Simulation summary

Within r²SCAN, the (111) surface of Nb15AgB16 (space group Cmm2) is found to have a surface energy γ of 3.12 J/m². Li3AsO4 (space group #31) was studied in r²SCAN, where its electron polaron coupling constant α equals 1.90, its binding energy of the electron polaron equals 168 meV, its polaron effective mass m*p (electron) equals 0.85 m_0, its Fröhlich coupling constant α for holes equals 4.58, its Eb (hole polaron) equals 424 meV and its polaron mass for holes equals 11 m_0. the AlGaN2 (0001)/TaRh3 interface was studied in r²SCAN, where its interfacial energy per unit area (γ_int) equals 2.05 J/m². Within r²SCAN, Mg2C3 (space group C2/m) (remark: without LO-TO splitting) is found to have a highest Γ-point phonon frequency of 1731 cm⁻¹. A (100) slab of ordered Mg0.2Hg0.8Te (space group #82) was studied in r²SCAN, where its VBM depth below vacuum equals 5.19 eV. Within r²SCAN+rVV10, ordered Bi2Se0.5S2.5 (space group #12) is found to have a B/G ratio of 1.69, a longitudinal acoustic velocity of 3.05 km/s, a transverse sound velocity of 1.75 km/s, an average sound velocity of 1.95 km/s, a Debye characteristic temperature of 191 K and a minimum lattice thermal conductivity κ_min of 0.40 W m-1 K-1. CsZnSb (space group #187) was studied in r²SCAN, where its mean atomic volume equals 36.5 Å³/atom. Within B1WC, C5H6O2 (space group P21/c) (at 4.5 GPa) is found to have a calculated Eg of 3.71 eV.